Computed values

r2SCAN+U+rVV10 predicts that tetragonal CsMnBr2Cl in P4/mmm has a hole mass (in the ab plane) of 0.91 m_e and a hole mass (along c) of 15 m_e.
DFT-r2SCAN gives tetragonal thallium indium fluoride (Tl4InF5) in I4 a calculated band gap of 1.36 eV.
DFT-r2SCAN predicts that tetragonal diiron boride in I4/mcm has a shear modulus of 138 GPa.
DFT-r2SCAN gives hexagonal thorium nickel phosphide (Th2NiP2) in P6_3/mmc a density of 9.30 g/cm³, an energy above competing phases of -12 meV/atom, a cohesive energy of 6.15 eV/atom and a states at Fermi level of 0.26 per eV per atom.
DFT-r2SCAN gives tetragonal Ni-Rh-Pt-Al compound NiRhPtAl in I-4m2 a volume of 13.3 Å³/atom.
DFT-r2SCAN predicts that Cu2ZnSnS4 in I-42m has a calculated least direct gap with spin-orbit coupling of 0.32 eV.
r2SCAN+rVV10 gives trigonal Nb3SeI3Br4 in P3m1 (at 300 K) a frequency below which heat is carried (50%) of 31 cm-1 and a frequency below which heat is carried (90%) of 71 cm-1.
DFT-r2SCAN gives CuAlTeO6 in P42nm a bulk over shear modulus of 1.73, a longitudinal sound speed of 7.98 km/s, a transverse sound speed of 4.56 km/s, a mean sound speed of 5.07 km/s, a Debye temperature of 701 K and a minimum lattice thermal conductivity of 2.1 W/(m K).